Calculated properties

[MACE-MPA-0 (machine-learned potential)] Hf3TiCN3 (P4/mmm): polycrystalline shear modulus in the Voigt-Reuss-Hill approximation = 155.7 GPa, Hill Young's modulus E_H = 393.5 GPa, C11 = 487.6 GPa, C12 = 191.1 GPa, C13 = 154.3 GPa, C33 = 521.5 GPa
[MACE-MPA-0 (machine-learned potential)] CoPdAgIn (Pmmm): polycrystalline shear modulus in the Voigt-Reuss-Hill approximation = 43.75 GPa, Hill Young's modulus E_H = 116.5 GPa, Poisson's ratio (Hill) = 0.332, longitudinal acoustic velocity (polycrystalline average) = 4.189 km s⁻¹, v_t (polycrystal) = 2.101 km s⁻¹, θ_D from elastic constants = 277.0 K
[PET-OMat-S (machine-learned potential)] V2Ni3 (I4/mmm, #139): polycrystalline shear modulus in the Voigt-Reuss-Hill approximation = 79.25 GPa, Hill Young's modulus E_H = 209.3 GPa, C11 = 335.9 GPa, C12 = 88.68 GPa, C13 = 149.1 GPa, C33 = 302.4 GPa
[MACE-MPA-0 (machine-learned potential)] HfZrAl3 (C2), 4 + 4 superlattice: polycrystalline shear modulus in the Voigt-Reuss-Hill approximation = 65.76 GPa, Hill Young's modulus E_H = 166.8 GPa, Poisson's ratio (Hill) = 0.269, longitudinal acoustic velocity (polycrystalline average) = 5.717 km s⁻¹, v_t (polycrystal) = 3.216 km s⁻¹, θ_D from elastic constants = 404.1 K
[MACE-MPA-0 (machine-learned potential)] Hf3MoCN3 (Amm2, #38): polycrystalline shear modulus in the Voigt-Reuss-Hill approximation = 134.7 GPa, Hill Young's modulus E_H = 344.3 GPa, Poisson's ratio (Hill) = 0.279, longitudinal acoustic velocity (polycrystalline average) = 5.956 km s⁻¹, v_t (polycrystal) = 3.300 km s⁻¹, θ_D from elastic constants = 484.8 K
[SevenNet-0 (machine-learned potential)] NbMoIr2Co4 (C2), 2 + 2 superlattice: polycrystalline shear modulus in the Voigt-Reuss-Hill approximation = 45.03 GPa, Hill Young's modulus E_H = 125.9 GPa, Poisson's ratio (Hill) = 0.398, longitudinal acoustic velocity (polycrystalline average) = 4.550 km s⁻¹, v_t (polycrystal) = 1.871 km s⁻¹, θ_D from elastic constants = 267.7 K
[PET-MAD-S 1.6 (machine-learned potential)] KCa2InCl6 (R3, #146): polycrystalline shear modulus in the Voigt-Reuss-Hill approximation = 9.57 GPa, Hill Young's modulus E_H = 25.37 GPa, C11 = 41.10 GPa, C12 = 23.96 GPa, C13 = 17.25 GPa, C33 = 27.19 GPa
[PET-OMat-S (machine-learned potential)] CaLa2CuAl3Ge2 (Amm2): polycrystalline shear modulus in the Voigt-Reuss-Hill approximation = 37.64 GPa, Hill Young's modulus E_H = 94.37 GPa, Poisson's ratio (Hill) = 0.253, longitudinal acoustic velocity (polycrystalline average) = 4.732 km s⁻¹, v_t (polycrystal) = 2.720 km s⁻¹, θ_D from elastic constants = 320.8 K